First-principles data

NaBO2 (C2/c, #15) (constrained to the AgBO2 lattice) was studied in HSE06+D3, where its minimum optical phonon frequency ω_min at the Γ point (imaginary modes negative) equals 50.13 cm⁻¹. InGa2Al2As5 (I-4m2, #119) (+1.5% uniaxial deformation along [110]) was studied in SevenNet-0 (machine-learned potential), where its minimum optical phonon frequency ω_min at the Γ point (imaginary modes negative) equals 49.26 cm⁻¹. InSeF (C2/m, #12) was studied in DFT (LDA), where its minimum optical phonon frequency ω_min at the Γ point (imaginary modes negative) equals 66.64 cm⁻¹. Within MACE-MPA-0 (machine-learned potential), Hf2PdAg (Fm-3m, #225) is found to have a minimum optical phonon frequency ω_min at the Γ point (imaginary modes negative) of -35.02 cm⁻¹. Within DFT-PBEsol, TaP4 (C2/c) is found to have a minimum optical phonon frequency ω_min at the Γ point (imaginary modes negative) of 106.8 cm⁻¹, an electron-phonon coupling parameter of 0.329 and an electronic mean free path at T = 300 K of 9.051 nm. stannite-type Cu2CdSiTe4 (biaxial ε_∥ = +3%, (110) plane) was studied in DFT (LDA), where its minimum optical phonon frequency ω_min at the Γ point (imaginary modes negative) equals 47.85 cm⁻¹. Within MACE-MPA-0 (machine-learned potential), V5Fe (P4/mmm) (on the lattice of Ta5Fe) is found to have a minimum optical phonon frequency ω_min at the Γ point (imaginary modes negative) of 48.18 cm⁻¹. In3Al2Sb2As3 (R3m, #160) (-2% uniaxial deformation along [1-100]) was studied in DFT (r2SCAN), where its minimum optical phonon frequency ω_min at the Γ point (imaginary modes negative) equals 29.84 cm⁻¹. Within DFT (LDA), NiAsS4 (C2/m, #12) is found to have a minimum optical phonon frequency ω_min at the Γ point (imaginary modes negative) of 134.3 cm⁻¹. Within SevenNet-0 (machine-learned potential), W4VRu (P4/mmm, #123) is found to have a minimum optical phonon frequency ω_min at the Γ point (imaginary modes negative) of 62.29 cm⁻¹. TaNb2Co2Mo (Cmmm, #65) was studied in DFT-PBEsol, where its minimum optical phonon frequency ω_min at the Γ point (imaginary modes negative) equals 66.38 cm⁻¹. Within DFT (r2SCAN), VCu3 (Pm-3m, #221) (constrained to the VIr3 lattice) is found to have a minimum optical phonon frequency ω_min at the Γ point (imaginary modes negative) of 131.8 cm⁻¹. Within PET-OMat-S (machine-learned potential), CuAuIn4 (P4/mmm, #123) is found to have a minimum optical phonon frequency ω_min at the Γ point (imaginary modes negative) of 60.93 cm⁻¹. InGa5AlP7 (R3m, #160) (constrained to the InGa5AlAs7 lattice) was studied in DFT-PBEsol, where its minimum optical phonon frequency ω_min at the Γ point (imaginary modes negative) equals 39.87 cm⁻¹. Within rVV10, VSSe (P63mc, #186) is found to have a minimum optical phonon frequency ω_min at the Γ point (imaginary modes negative) of 26.95 cm⁻¹. Within hybrid DFT (HSE06), SrGaBS4 (P4/nbm, #125) is found to have a minimum optical phonon frequency ω_min at the Γ point (imaginary modes negative) of 58.62 cm⁻¹.